Simulation summary

With HSE06+SOC, we obtain for valence-band holes in BaBi$_{2}$O$_{6}$ (P$\bar{3}$1m) a highest power factor over relaxation time (300 K) of 26 ×10¹⁰ W/(m K² s).
With HSE06+SOC, we obtain for valence-band holes in Cu$_{2}$Al$_{2}$SeS$_{3}$ (C2) a highest power factor over relaxation time (300 K) of 15 ×10¹⁰ W/(m K² s), a highest power factor over relaxation time (600 K) of 43 ×10¹⁰ W/(m K² s) and a highest power factor over relaxation time (900 K) of 63 ×10¹⁰ W/(m K² s).
Calculations on valence-band holes in filled skutterudite ThOs$_{4}$As$_{12}$ with HSE06+SOC yield a highest power factor over relaxation time (with a coefficient of at least 100 microvolt per K, 300 K) of 2.6 ×10¹⁰ W/(m K² s).
Calculations on electron carriers in Bi$_{3}$InSe$_{6}$ (R3m) with r2SCAN+SOC (remark: The undoped crystal's own electrons and holes change the coefficient by 10 μV/K or more up to 10¹⁹ per cm³ at 600 K and up to 10¹⁹ at 900 K, and the second set's often at heavier doping and lower temperature too. Those values hang on the gap, and on giving electrons and holes the same relaxation time. r2SCAN usually makes a gap too narrow. HSE06 gives these bands a gap of 0.29 eV) yield a highest power factor over relaxation time (with a coefficient of at least 100 microvolt per K, 600 K) of 4.4 ×10¹⁰ W/(m K² s) and a highest power factor over relaxation time (with a coefficient of at least 100 microvolt per K, 900 K) of 7.3 ×10¹⁰ W/(m K² s).
Calculations on valence-band holes in antimony(V) fluoride (C2/c) with HSE06+SOC (remark: The holes are so heavy that they may hop rather than move in bands, which the calculation assumes) yield a highest power factor over relaxation time (300 K) of 8.8 ×10¹⁰ W/(m K² s), a highest power factor over relaxation time (600 K) of 8.5 ×10¹⁰ W/(m K² s) and a highest power factor over relaxation time (900 K) of 7.4 ×10¹⁰ W/(m K² s).
Calculations on holes in BiSiTe3 (P-31m) with r2SCAN+SOC (remark: The undoped crystal's own electrons and holes change the coefficient by 10 μV/K or more up to 10¹⁹ per cm³ at 600 K and up to 10¹⁹ at 900 K, and the second set's often at heavier doping and lower temperature too. Those values, of which some even have their sign reversed, hang on the gap, and on giving electrons and holes the same relaxation time. r2SCAN usually makes a gap too narrow. HSE06 gives these bands a gap of 0.34 eV) yield a highest power factor over relaxation time (with a coefficient of at least 100 microvolt per K, 300 K) of 5.6 ×10¹⁰ W/(m K² s) and a highest power factor over relaxation time (with a coefficient of at least 100 microvolt per K, 600 K) of 25 ×10¹⁰ W/(m K² s).
Calculations on electron carriers in RbAuO$_{2}$ (Cmcm) with r2SCAN+SOC yield a highest power factor over relaxation time (300 K) of 16 ×10¹⁰ W/(m K² s), a highest power factor over relaxation time (600 K) of 39 ×10¹⁰ W/(m K² s) and a highest power factor over relaxation time (900 K) of 49 ×10¹⁰ W/(m K² s).
With HSE06+SOC, we obtain for holes in the valence band of KYGeS4 (P21, no. 4) a highest power factor over relaxation time (300 K) of 10 ×10¹⁰ W/(m K² s), a highest power factor over relaxation time (600 K) of 19 ×10¹⁰ W/(m K² s) and a highest power factor over relaxation time (900 K) of 25 ×10¹⁰ W/(m K² s).
With HSE06+SOC, we obtain for valence-band holes in SrCuSeF (P4/nmm) a highest power factor over relaxation time (with a coefficient of at least 100 microvolt per K, 300 K) of 9.0 ×10¹⁰ W/(m K² s).
With HSE06+SOC, we obtain for electron carriers in La$_{6}$Ge$_{3}$S$_{14}$ (P3) a highest power factor over relaxation time (300 K) of 6.3 ×10¹⁰ W/(m K² s), a highest power factor over relaxation time (600 K) of 12 ×10¹⁰ W/(m K² s) and a highest power factor over relaxation time (900 K) of 15 ×10¹⁰ W/(m K² s).
With HSE06+SOC, we obtain for electrons in NiP (Pbca) a highest power factor over relaxation time (300 K) of 0.26 ×10¹⁰ W/(m K² s), a highest power factor over relaxation time (600 K) of 1.4 ×10¹⁰ W/(m K² s) and a highest power factor over relaxation time (900 K) of 3.0 ×10¹⁰ W/(m K² s).
Calculations on electron carriers in CaPtP (Pmc2$_{1}$) with HSE06+SOC yield a highest power factor over relaxation time (300 K) of 5.8 ×10¹⁰ W/(m K² s), a highest power factor over relaxation time (600 K) of 15 ×10¹⁰ W/(m K² s) and a highest power factor over relaxation time (900 K) of 28 ×10¹⁰ W/(m K² s).